Simulation summary

orthorhombic GeSiO4 (#47) was studied in GGA-PBEsol, where its volume of the conventional unit cell equals 103.8 Å³, its number of formula units Z equals 2 and its volume per atom equals 8.646 Å³.
monoclinic Al48Ge11O94(CO2) (#12) was studied in r²SCAN, where its unit cell volume equals 3086 Å³, its number of atoms in the cell equals 312 and its volume per atom equals 9.890 Å³.
Within mBEEF, orthorhombic Ca4SeTe3 (#65) is found to have a cell volume of 509.4 Å³, a number of formula units Z of 2 and a volume per atom of 31.84 Å³.
rhombohedral Sn3N4 (#166) was studied in BEEF-vdW, where its volume of the unit cell (hexagonal axes) equals 290.4 Å³ and its number of atoms in the cell equals 21.
orthorhombic ZrSi (#65) was studied in GGA-PBE, where its unit cell volume (4 atoms) equals 72.93 Å³.
Within SevenNet-l3i5 (machine-learned potential), triclinic TlHgInBr5Cl (#1) is found to have a volume of the conventional unit cell (9 atoms) of 330.9 Å³.
Ag2HgSiSe4 (I-4) was studied in r2SCAN+rVV10, where its cell volume equals 407.2 Å³ and its number of atoms in the cell equals 16.
Within r2SCAN+rVV10, Cs2BaSrBi2 (P4/nmm) is found to have a cell volume of 615.6 Å³ and a number of atoms in the cell of 12.
lime (CaO) was studied in N12, where its unit cell volume (Z = 4) equals 107.6 Å³ and its volume per atom equals 13.45 Å³.
Within r²SCAN, tetragonal Ti2SiO6 (#132) is found to have a cell volume (Z = 2) of 259.7 Å³.
Within GGA-PBEsol, rhombohedral Li2HCl (#166) is found to have a unit cell volume (hexagonal axes) of 152.9 Å³ and a number of formula units Z of 3.
Within GGA-PBEsol, orthorhombic Pd2Mn3Ni2 (#42) (remark: doubtful) is found to have a unit-cell volume of 344.7 Å³ and a number of formula units Z of 4.